At the r²SCAN+rVV10 level, Na4Ti11O24 (space group Amm2) shows a calculated energy band gap of 3.4 eV. According to r²SCAN+rVV10, spinel magnesium indium selenide has a theoretical density of 5.26 g cm⁻³, a ΔE vs. competing phases of 10 meV atom⁻¹ and an atomisation energy per atom of 3.47 eV/atom. According to PBE+D3(BJ), a sheet of MnBi2Se2Te2 (space group R-3m) (1 layer) has a cleavage energy E_cl of 0.4 J/m². At the r2SCAN level, Li2CrO3 (space group Fddd, #70) shows a theoretical density of 3.79 g cm⁻³, a ΔE vs. competing phases of 17 meV atom⁻¹ and an atomisation energy per atom of 4.79 eV/atom. According to PBEsol, Heusler ZrCu2In has a bulk modulus B of 133 GPa. At the r²SCAN+U level, RbFePtF6 (space group F-43m, #216) shows a largest local moment of 3.99 μB, a μ_0M of 0.25 T and an energetic preference for ferromagnetism over the lowest-lying alternative ordering of 77 meV per magnetic atom. At the r²SCAN+rVV10 level, Cs2PbGeBr6 (space group P21/m, #11) shows a theoretical density of 4.59 g cm⁻³ and an atomisation energy per atom of 3.09 eV/atom. At the r²SCAN+rVV10 level, Sr2Pt5O12 (space group P-1, #2) shows a magnetic moment of 0.0 μB/atom.